{"compound": "monoclinic Pb2CN2Br2", "space_group": "C2/m, #12", "method": "r2SCAN+rVV10", "conventional cell volume [Å³]": 318.6, "number of atoms in the cell": 14}
{"compound": "tavorite-type LiMnPO4F", "method": "r2SCAN+U", "unit-cell volume (16 atoms) [Å³]": 172.2}
{"compound": "rhombohedral Fe2Ni3ZnO8", "space_group": "R-3m, #166", "method": "r2SCAN", "volume of the unit cell (hexagonal axes, Z = 3) [Å³]": 419.2}
{"compound": "orthorhombic GaAlZr2Hf4", "space_group": "Pmm2, #25", "method": "PET-OMat-S (machine-learned potential)", "volume of the conventional unit cell [Å³]": 167.6, "number of formula units Z": 1, "volume per atom [Å³]": 20.96}